Calculated properties

| Compound | Space group | Functional | Average interband dielectric loss factor ε″ over the 800–2500 nm band |
|---|---|---|---|
| Ti4GeC2As | P-6m2 | r²SCAN | 32 |
| Cu2AuGaSe4 | I-42m | r²SCAN | 14 |
| ZrRh2Au | P4/mmm | r²SCAN | 21 |
| CaPtInSn | Cmc2_1 | r²SCAN | 27 |